crystal & functional & unit cell volume [Å³] & number of atoms in the cell & volume per atom [Å³] \\
\hline
CdTe & optB88-vdW & 293.4 & 8 & 36.67 \\